Task: estimate the DFT-r2SCAN result for SrTa4O11 (space group P6322).
Answer: electron effective mass 2.80 m_e

Task: estimate the r2SCAN+U+rVV10 result for Ge₂VBr₆ (space group C2/m, monoclinic).
Answer: electron effective mass 0.64 m_e

Task: estimate the r2SCAN+rVV10 result for C11H12N4O7S (space group P1).
Answer: electron effective mass 12.00 m_e

Task: estimate the r2SCAN+U+rVV10 result for PtFeCl₆ (space group C2/c, monoclinic).
Answer: electron effective mass 5.40 m_e

Task: estimate the DFT-PBEsol result for ordered Ag₂ZnSn₀.₅Ge₀.₅S₄ (space group P1, triclinic).
Answer: electron effective mass 0.12 m_e

In the lab, SnO2 (P42/mnm) shows an electron mass of 0.3 m_e (density-of-states).
Q: What does SG4 give for SnO₂ (space group P2₁/c, monoclinic)?
A: The electron effective mass is 0.21 m_e.

Task: estimate the DFT-r2SCAN result for hexagonal BaF₂.
Answer: electron effective mass 0.62 m_e

Q: What does r2SCAN+U give for pyroxmangite (MnSiO₃) (space group P1̄, triclinic)?
A: The electron effective mass is 0.46 m_e.

Q: What does r2SCAN+rVV10 give for ordered Hg₀.₅Zn₀.₅Se (space group R3m, rhombohedral)?
A: The electron effective mass is 0.04 m_e.

Task: estimate the r2SCAN+rVV10 result for C₁₂H₂₀N₂O₂ (space group C2/c, monoclinic).
Answer: electron effective mass 18.00 m_e

Task: estimate the vdW-DF result for La₂Ca₂O₂S₃ (space group C2/m, monoclinic).
Answer: electron effective mass 1.07 m_e

Q: What does HSE06+D3 give for C₆H₈O₄ (space group P1, triclinic) (+2.4% biaxial strain in the (010) plane) (remark: doubtful)?
A: The electron effective mass is 2.78 m_e.

Q: What does DFT-HSE06 give for 1T-VS₂?
A: The electron effective mass is 0.40 m_e.

Q: What does r2SCAN+rVV10 give for Cd₃Na₂Br₈ (space group C2/m, monoclinic)?
A: The electron effective mass is 0.33 m_e.

Q: What does DFT-r2SCAN give for NaPuMoO4(SO4) (space group I-4)?
A: The electron effective mass is 3.90 m_e.

Q: What does DFT-r2SCAN give for Ce₂OC₂N₄ (space group C2/c, monoclinic)?
A: The electron effective mass is 23.00 m_e.

Q: What does r2SCAN+rVV10 give for Rb2AgLuCl6 (space group Fm-3m)?
A: The electron effective mass is 0.37 m_e.

Task: estimate the TASK result for TlAgSe₂O₈ (space group C2/m, monoclinic).
Answer: electron effective mass 0.53 m_e

Task: estimate the DFT-r2SCAN result for Fr₃CmSb₂O₆ (space group P3̄m1, trigonal).
Answer: electron effective mass 1.90 m_e

Task: estimate the DFT (LDA) result for Pb₂TlCsCl₆ (space group R3, rhombohedral) (remark: doubtful: it relaxed to a cell whose proportions differ from the given one's by over 8%).
Answer: electron effective mass 1.10 m_e

Task: estimate the r2SCAN+rVV10 result for CdKGeBr₅ (space group C2/c, monoclinic).
Answer: electron effective mass 0.64 m_e

Q: What does DFT-r2SCAN give for RbTa₃O₁₂Te₂ (space group Pbcm, orthorhombic)?
A: The electron effective mass is 1.50 m_e.

Task: estimate the DFT-r2SCAN result for MgSiN2 (space group Cm) (on the lattice of MgGeN2).
Answer: electron effective mass 0.30 m_e

Task: estimate the DFT-HSE06 result for Al₄CdSb₄Se (space group R3m, rhombohedral).
Answer: electron effective mass 0.15 m_e